DFT results

When Au$_{2}$CaPd$_{6}$ (P4$_{2}$/mnm, no. 136) is calculated with r2SCAN meta-GGA, the conventional cell volume is 295.2 Å³ and the number of formula units Z is 2. When CI$_{2}$Y$_{2}$ (P$\bar{3}$m1, no. 164) is calculated with vdW-DF-cx, the volume of the conventional unit cell is 131.9 Å³ and the number of formula units Z is 1. When Au$_{2}$Ca$_{3}$Pb (P4/mmm, no. 123) is calculated with r2SCAN meta-GGA, the conventional cell volume is 152.8 Å³ and the number of atoms in the cell is 6. We ran rev-vdW-DF2 on PbGe (R-3m) and found that its unit-cell volume (hexagonal axes, Z = 6) is 330.5 Å³.